Simulation summary

Within PET-OMat-S (machine-learned potential), the zinc cobalt nickel oxide ZnCoNiO4 (space group Imma) is found to have a volume of the conventional unit cell (Z = 4) of 282.7 Å³ and a volume per atom of 10.10 Å³.

Within DFT (r2SCAN), the tin vanadium oxide SnV2O6 (space group P-31m) is found to have a volume of the conventional unit cell (9 atoms) of 93.51 Å³.

Within DFT (PBEsol), rock-salt YbSe (space group Fm-3m) is found to have a volume of the conventional unit cell (Z = 4) of 188.0 Å³.

Within DFT (PBEsol), the Cr-Fe-In compound CrFe5In2 (space group I4/mmm) is found to have a volume of the conventional unit cell (Z = 2) of 211.1 Å³.

Na3Ir(NO2)6 (space group R-3m) was studied in DFT (r2SCAN), where its volume of the conventional unit cell (hexagonal axes, 66 atoms) equals 803.2 Å³.

the strontium copper hafnium selenide Sr2Cu2HfSe5 (space group C2/m) was studied in DFT (PBEsol), where its volume of the conventional unit cell equals 447.9 Å³, its number of formula units Z equals 2 and its volume per atom equals 22.40 Å³.

Within DFT (PBEsol), Ag2CaSiS4 (space group Pmn21) is found to have a volume of the conventional unit cell of 357.6 Å³ and a number of formula units Z of 2.

Within DFT (PBEsol), Ba4GeSeTe4 (space group R3m) is found to have a volume of the conventional unit cell (hexagonal axes, Z = 3) of 1126 Å³ and a volume per atom of 37.53 Å³.

Within DFT (PBE), the barium lead selenide Ba3PbSe4 (space group Pm-3m) is found to have a volume of the conventional unit cell (8 atoms) of 282.3 Å³.

Within r2SCAN+rVV10, the indium titanium selenide InTi3Se6 (space group Cm) is found to have a volume of the conventional unit cell of 500.4 Å³ and a number of formula units Z of 2.

the yttrium cobalt telluride Y3CoTe (space group P2_1/m) was studied in HSE12s, where its volume of the conventional unit cell equals 261.9 Å³, its number of formula units Z equals 2 and its volume per atom equals 26.19 Å³.

the samarium terbium indium telluride Sm2TbIn3Te6 (space group C2/m) was studied in r2SCAN+rVV10, where its volume of the conventional unit cell equals 811.7 Å³ and its number of atoms in the cell equals 24.

Within SevenNet-0 (machine-learned potential), the silver palladium oxide Ag2PdO2 (space group Immm) is found to have a volume of the conventional unit cell of 144.1 Å³, a number of atoms in the cell of 10 and a volume per atom of 14.41 Å³.

hcp Lu was studied in r2SCAN0, where its volume of the conventional unit cell (2 atoms) equals 60.76 Å³.

Within DFT (PBEsol), the calcium iridium boride CaIr2B2 (space group Fddd) is found to have a volume of the conventional unit cell (Z = 8) of 578.9 Å³.

Within DFT (r2SCAN), the lutetium oxide Lu3O4 (space group P-1) is found to have a volume of the conventional unit cell of 833.3 Å³ and a number of atoms in the cell of 56.